DFT results

1. NiSc$_{7}$I$_{12}$ (space group R-3): r2SCAN+rVV10 spacing between the uppermost valence band and the next one of like spin 0.43 eV
2. MgNi(TeO3)2 (space group C2/c): r2SCAN+U spacing between the uppermost valence band and the next one of like spin 0.12 eV
3. Tl$_{2}$SrFeBr$_{6}$ (space group P-1): r2SCAN+U+rVV10 spacing between the uppermost valence band and the next one of like spin 0.25 eV
4. Ba$_{5}$Ru$_{3}$O$_{12}$ (space group Pnma): r2SCAN spacing between the uppermost valence band and the next one of like spin 0.00 eV
5. CsBaCoF$_{6}$ (space group Imma): r2SCAN+U spacing between the uppermost valence band and the next one of like spin 0.09 eV
6. LiMo2O4 (space group C2/c): r2SCAN+U spacing between the uppermost valence band and the next one of like spin 0.00 eV
7. CsRbMoSeS2 (space group C2/m): r2SCAN+rVV10 spacing between the uppermost valence band and the next one of like spin 1.17 eV
8. Tl$_{3}$Y$_{2}$NpTe$_{6}$ (space group C2/m): r2SCAN+rVV10 spacing between the uppermost valence band and the next one of like spin 0.20 eV
9. Mn(VO)$_{2}$(PO$_{4}$)$_{2}$ (space group P2$_{1}$/c): r2SCAN+U spacing between the uppermost valence band and the next one of like spin 0.00 eV
10. MnTiTaO$_{6}$ (space group P4$_{2}$nm): r2SCAN+U spacing between the uppermost valence band and the next one of like spin 0.00 eV
11. InCrCl$_{2}$F (space group P4/mmm): r2SCAN+U spacing between the uppermost valence band and the next one of like spin 1.03 eV
12. Cs$_{2}$PdF$_{5}$ (space group P4/mmm): r2SCAN spacing between the uppermost valence band and the next one of like spin 1.00 eV
13. 2H-VS$_{2}$ (space group P6$_{3}$/mmc): r2SCAN+rVV10 spacing between the uppermost valence band and the next one of like spin 0.00 eV
14. Ca$_{3}$CrN$_{3}$ (space group Cmcm): r2SCAN spacing between the uppermost valence band and the next one of like spin 0.64 eV
15. Na$_{2}$YPuO$_{6}$ (space group R3): r2SCAN spacing between the uppermost valence band and the next one of like spin 0.01 eV
16. LiMnGe$_{2}$O$_{6}$ (space group C2/c): r2SCAN+U spacing between the uppermost valence band and the next one of like spin 0.75 eV
17. garnet-type Na$_{3}$Li$_{3}$Fe$_{2}$F$_{12}$: r2SCAN+U spacing between the uppermost valence band and the next one of like spin 0.00 eV
18. GdLuCu$_{2}$O$_{2}$Te$_{2}$ (space group P4mm): r2SCAN spacing between the uppermost valence band and the next one of like spin 0.00 eV
19. Co$_{3}$VSe$_{2}$S$_{2}$ (space group Cmm2): r2SCAN spacing between the uppermost valence band and the next one of like spin 0.01 eV
20. EuLuCuS$_{3}$ (space group Cmcm): r2SCAN spacing between the uppermost valence band and the next one of like spin 0.00 eV, ΔE to VB top of opposite spin 1.31 eV
21. Ga$_{2}$AlVO$_{6}$ (space group C2/c): r2SCAN+U spacing between the uppermost valence band and the next one of like spin 0.13 eV
22. Zn2V3O8 (space group P-1): r2SCAN+U spacing between the uppermost valence band and the next one of like spin 0.05 eV
23. NaCu(SO$_{4}$)F (space group C2/c): r2SCAN spacing between the uppermost valence band and the next one of like spin 0.39 eV
24. Nd$_{3}$FeGaSe$_{7}$ (space group P6$_{3}$): r2SCAN spacing between the uppermost valence band and the next one of like spin 0.60 eV
25. KNiIrF$_{6}$ (space group Imma): r2SCAN+U spacing between the uppermost valence band and the next one of like spin 0.04 eV
26. ZnCoGeO$_{4}$ (space group Cmcm): r2SCAN+U spacing between the uppermost valence band and the next one of like spin 0.18 eV
27. K2NaCeCl6 (space group P21/c): r2SCAN+U spacing between the uppermost valence band and the next one of like spin 0.00 eV, ΔE to VB top of opposite spin 2.29 eV
28. Sr8Mn3N9 (space group P21/c): r2SCAN spacing between the uppermost valence band and the next one of like spin 0.00 eV
29. SrIrTeO$_{6}$ (space group P312): r2SCAN spacing between the uppermost valence band and the next one of like spin 0.19 eV
30. OsBrCl$_{4}$ (space group P-1): r2SCAN+rVV10 spacing between the uppermost valence band and the next one of like spin 0.00 eV
31. BiMnTeO6 (space group P21/c): r2SCAN+U spacing between the uppermost valence band and the next one of like spin 0.00 eV
32. CsRbFeCl$_{4}$ (space group P-1): r2SCAN+U+rVV10 spacing between the uppermost valence band and the next one of like spin 0.00 eV